Simulation summary

Crystal	Space group	System	Theory	Result
C30H46	P-1	-	r2SCAN+rVV10	hydrostatic pressure coefficient of the energy gap -62.7 meV/GPa; theoretical band gap volume deformation potential 0.71 eV; theoretical dE_g^dir/d ln V 0.55 eV; bulk modulus of elasticity 11.3 GPa
CsGa3	I-4m2	temp. 300 K	DFT-r2SCAN	third-order force as a percentage of the second-order force for classical thermal displacements 21; 4ph percentage of the scattering rate of heat-carrying modes 7; coherences' conductivity κC as a percentage of total lattice thermal conductivity 8